According to r2SCAN, a (110) slab of SbO(PO₄) (space group C2/c, No. 15) (O termination above P) has an occupied surface-state level above the bulk VBM of 1.89 eV and a directionally averaged tensile surface stress of 0.9 N/m.

According to PBEsol+DMFT, CoSn₄ (space group P4/nbm, No. 125) ((001) in-plane biaxial strain of -0.5%) has a theoretical Eg of 0.00 eV.

According to r²SCAN shifted to the HSE06 gap + spin-orbit coupling, Ra₂PoF₈ (space group Imm2, No. 44) has a direct absorption onset at α = 1 μm⁻¹ of 5.28 eV, a theoretical absorption threshold measured from the band-gap energy of 0.05 eV, a direct absorption onset at α = 10 μm⁻¹ of 5.37 eV, an α_direct at λ = 589 nm of 0.00 per μm and an ideal solar cell efficiency for a 0.5 μm thick absorber with direct absorption only of 0.0 %.

According to r2SCAN, Ni3TiS4 (space group P-43m) has a Ni 3d orbital occupancy per atom of 8.7, a barycentre of the filled part of the Ni 3d band referenced to the Fermi energy of -1.97 eV, a Ti 3d orbital occupancy per atom of 3.0, a barycentre of the filled part of the Ti 3d band referenced to the Fermi energy of -2.81 eV, a S 3p orbital occupancy per atom of 4.6 and a barycentre of the filled part of the S 3p band referenced to the Fermi energy of -3.89 eV.

At the r2SCAN level, Na₆PuO₆ (space group R3̄, No. 148) shows an energy above the convex hull of 7 meV/atom, a cohesive energy per atom of 4.12 eV/atom, a ρ of 4.43 g/cm3 and a ΔEf with SOC of -2.089 eV/atom.

According to r2SCAN, ScMg2Au8 (space group C2/m) has a Sc-site Vzz of -0.56 ×10²¹ V/m², a quadrupole asymmetry parameter for scandium of 0.21, a magnitude of the Sc quadrupole coupling constant of 3.00 MHz, a highest pure quadrupole resonance frequency of scandium of 0.641 MHz, a Mg-site Vzz of 0.49 ×10²¹ V/m² and a quadrupole asymmetry parameter for magnesium of 0.26.

At the r²SCAN+rVV10 level, Hg₂TeS (space group R3m, No. 160) shows a DOS at the Fermi level of 0.044 per eV per atom.

According to r2SCAN, SrGe₃ (space group I4/mmm, No. 139) has an avg. Bader charge (Sr) of 1.36 e and an avg. Bader charge (Ge) of -0.45 e.